According to r2SCAN, CuIr3La2Sb4 [P-4m2] has a mean Bader charge (La) of 1.61 e, a mean Bader charge (Ir) of -1.27 e, a mean Bader charge (Cu) of -0.08 e and a mean Bader charge (Sb) of 0.16 e. At the r2SCAN level, strontium pyrovanadate [P-1] shows a mean Bader charge (Sr) of 1.68 e, a mean Bader charge (V) of 2.27 e and a mean Bader charge (O) of -1.13 e. At the r2SCAN level, Sn2Sc2Ba2O [I4/mmm] shows a mean Bader charge (Ba) of 1.18 e, a mean Bader charge (Sc) of 1.59 e, a mean Bader charge (Sn) of -2.02 e and a mean Bader charge (O) of -1.50 e. According to r2SCAN+rVV10, NpYTl2Se4 [P2/m] has a mean Bader charge (Tl) of 0.57 e, a mean Bader charge (Y) of 1.95 e, a mean Bader charge (Np) of 1.77 e and a mean Bader charge (Se) of -1.21 e. At the r2SCAN level, Sn4Pd3La2Ge [P-4m2] shows a mean Bader charge (La) of 1.56 e, a mean Bader charge (Pd) of -0.98 e, a mean Bader charge (Sn) of 0.09 e and a mean Bader charge (Ge) of -0.52 e. At the r2SCAN level, ordered Cd0.5Zn0.5S [Pmn21] shows a mean Bader charge (Cd) of 0.94 e, a mean Bader charge (Zn) of 0.98 e and a mean Bader charge (S) of -0.96 e. At the r2SCAN+rVV10 level, TlBiHg2Br4 [Cm] shows a mean Bader charge (Tl) of 0.69 e, a mean Bader charge (Bi) of 1.43 e, a mean Bader charge (Hg) of 0.06 e and a mean Bader charge (Br) of -0.56 e. According to r2SCAN, Ir2La3Si2 [Cmcm] has a mean Bader charge (La) of 1.34 e, a mean Bader charge (Ir) of -1.81 e and a mean Bader charge (Si) of -0.20 e. At the r2SCAN level, MgRh2Ga [Fm-3m] shows a mean Bader charge (Mg) of 1.60 e, a mean Bader charge (Rh) of -1.03 e and a mean Bader charge (Ga) of 0.45 e. According to r2SCAN, Mo4URb6O18 [C2/c] has a mean Bader charge (Rb) of 0.90 e, a mean Bader charge (U) of 3.04 e, a mean Bader charge (Mo) of 2.67 e and a mean Bader charge (O) of -1.06 e. At the r2SCAN level, RhNi2Ba [Pmmn] shows a mean Bader charge (Ba) of 1.22 e, a mean Bader charge (Ni) of -0.26 e and a mean Bader charge (Rh) of -0.70 e. At the r2SCAN level, ScLaSe2 [R-3m] shows a mean Bader charge (La) of 1.42 e, a mean Bader charge (Sc) of 1.63 e and a mean Bader charge (Se) of -1.53 e.